Calculated properties

Compound; Symmetry; Theory; Result
PbSO₃ (lead sulfite); Pnma; DFT-r2SCAN; "hole Fröhlich coupling constant 9.38; effective LO phonon energy ħω_LO 37 meV"
Ca₂MgS₃; Immm; DFT-r2SCAN; "hole Fröhlich coupling constant 2.64; binding energy of the hole polaron 101 meV; polaron-renormalised hole mass 1.5 m₀; effective LO phonon energy ħω_LO 36 meV"